{"compound": "GdFeO3-type bismuth manganite", "method": "r²SCAN+U shifted to the HSE06 gap", "zero-frequency electronic refractive index": 2.67, "ε_inf": 7.11, "optical constant n at 589 nm": 3.02, "birefringence Δn at long wavelengths": 0.111, "optical anisotropy Δn (589 nm)": 0.279, "direct absorption onset at α = 1 μm⁻¹ [eV]": 2.17}
{"compound": "K3Zn2CoF9", "space_group": "P-3m1", "method": "r²SCAN+U shifted to the HSE06 gap", "zero-frequency electronic refractive index": 1.49, "ε_inf": 2.23, "optical constant n at 589 nm": 1.50, "birefringence Δn at long wavelengths": 0.001, "optical anisotropy Δn (589 nm)": 0.001, "V-number": 82}
{"compound": "C₁₂H₃₂N₂O₂₀P₄Sn₆", "space_group": "P1̄, No. 2", "method": "r²SCAN+rVV10 shifted to the HSE06 gap", "zero-frequency electronic refractive index": 1.76, "ε_inf": 3.11, "optical constant n at 589 nm": 1.80, "birefringence Δn at long wavelengths": 0.021, "optical anisotropy Δn (589 nm)": 0.028, "V-number": 29}
{"compound": "BaAgPb₂F₈", "space_group": "P1̄, No. 2", "method": "r²SCAN shifted to the HSE06 gap", "zero-frequency electronic refractive index": 1.73, "ε_inf": 2.98, "optical constant n at 589 nm": 1.79, "birefringence Δn at long wavelengths": 0.102, "optical anisotropy Δn (589 nm)": 0.155, "direct absorption onset at α = 1 μm⁻¹ [eV]": 2.51}
{"compound": "C18H16MnN5O4", "space_group": "P-1", "method": "r²SCAN+rVV10 shifted to the HSE06 gap", "zero-frequency electronic refractive index": 1.84, "ε_inf": 3.40, "optical constant n at 589 nm": 1.91, "birefringence Δn at long wavelengths": 0.339, "optical anisotropy Δn (589 nm)": 0.371, "V-number": 18}
{"compound": "Y₃SeBr₇", "space_group": "P3m1, No. 156", "method": "r²SCAN+rVV10 shifted to the HSE06 gap", "zero-frequency electronic refractive index": 1.96, "ε_inf": 3.83, "optical constant n at 589 nm": 2.02, "birefringence Δn at long wavelengths": 0.061, "optical anisotropy Δn (589 nm)": 0.072, "V-number": 21}
{"compound": "Cs₃Ho₃PuS₈", "space_group": "R3̄m, No. 166", "method": "r²SCAN+rVV10 shifted to the HSE06 gap", "zero-frequency electronic refractive index": 2.15, "ε_inf": 4.64, "optical constant n at 589 nm": 2.37, "birefringence Δn at long wavelengths": 0.161, "optical anisotropy Δn (589 nm)": 0.358, "direct absorption onset at α = 1 μm⁻¹ [eV]": 2.14}
{"compound": "In₂F₃", "space_group": "P1̄, No. 2", "method": "r²SCAN shifted to the HSE06 gap", "zero-frequency electronic refractive index": 2.49, "ε_inf": 6.21, "birefringence Δn at long wavelengths": 1.142, "optical anisotropy Δn (589 nm)": 0.211, "direct absorption onset at α = 1 μm⁻¹ [eV]": 1.46, "computed absorption onset energy minus bandgap [eV]": 0.69}
{"compound": "Ca(NH₃)₂Cl₂", "space_group": "Imma, No. 74", "method": "r²SCAN+rVV10 shifted to the HSE06 gap", "zero-frequency electronic refractive index": 1.58, "ε_inf": 2.51, "optical constant n at 589 nm": 1.60, "birefringence Δn at long wavelengths": 0.044, "optical anisotropy Δn (589 nm)": 0.046, "V-number": 52}
{"compound": "KSmPdO3", "space_group": "C2/m", "method": "r²SCAN shifted to the HSE06 gap", "zero-frequency electronic refractive index": 2.14, "ε_inf": 4.59, "optical constant n at 589 nm": 2.24, "birefringence Δn at long wavelengths": 0.299, "optical anisotropy Δn (589 nm)": 0.392, "direct absorption onset at α = 1 μm⁻¹ [eV]": 3.02}
{"compound": "CsPbYBr₆", "space_group": "P312, No. 149", "method": "r²SCAN+rVV10 shifted to the HSE06 gap", "zero-frequency electronic refractive index": 1.83, "ε_inf": 3.34, "optical constant n at 589 nm": 1.88, "birefringence Δn at long wavelengths": 0.035, "optical anisotropy Δn (589 nm)": 0.044, "V-number": 21}
{"compound": "K₂UOS₃", "space_group": "Immm, No. 71", "method": "r²SCAN shifted to the HSE06 gap+SOC", "zero-frequency electronic refractive index": 2.40, "ε_inf": 5.77, "optical constant n at 589 nm": 2.54, "birefringence Δn at long wavelengths": 0.485, "optical anisotropy Δn (589 nm)": 0.850, "direct absorption onset at α = 1 μm⁻¹ [eV]": 1.43}
{"compound": "BiGa₂AlS₆", "space_group": "C2/c, No. 15", "method": "r²SCAN shifted to the HSE06 gap+SOC", "zero-frequency electronic refractive index": 2.65, "ε_inf": 7.00, "optical constant n at 589 nm": 3.11, "birefringence Δn at long wavelengths": 0.237, "optical anisotropy Δn (589 nm)": 0.375, "direct absorption onset at α = 1 μm⁻¹ [eV]": 2.08}
{"compound": "Cs₂Ti₂S₉", "space_group": "R3, No. 146", "method": "r²SCAN+rVV10 shifted to the HSE06 gap", "zero-frequency electronic refractive index": 2.35, "ε_inf": 5.54, "optical constant n at 589 nm": 2.53, "birefringence Δn at long wavelengths": 0.268, "optical anisotropy Δn (589 nm)": 0.503, "direct absorption onset at α = 1 μm⁻¹ [eV]": 2.02}
{"compound": "Tl2NpI4Br2", "space_group": "C2/m", "method": "r²SCAN+rVV10 shifted to the HSE06 gap", "zero-frequency electronic refractive index": 2.20, "ε_inf": 4.83, "optical constant n at 589 nm": 2.35, "birefringence Δn at long wavelengths": 0.073, "optical anisotropy Δn (589 nm)": 0.101, "direct absorption onset at α = 1 μm⁻¹ [eV]": 2.45}
{"compound": "HF (hydrogen fluoride)", "space_group": "Cmcm, No. 63", "method": "r²SCAN+rVV10 shifted to the HSE06 gap", "zero-frequency electronic refractive index": 1.32, "ε_inf": 1.75, "optical constant n at 589 nm": 1.33, "birefringence Δn at long wavelengths": 0.101, "optical anisotropy Δn (589 nm)": 0.102, "V-number": 140}